Ni2Pd3 (I4/mmm), u: 4.1, double counting: fixed, bands: pbesol, kelvin: 600 by PBEsol+DMFT at 600 K with U = 4.1 eV and a fixed double counting → magnetic-ion PDOS normalized to the total DOS at the poorer DMFT gap edge (0 when the gap is absent or determined by a wide band) 0.00 %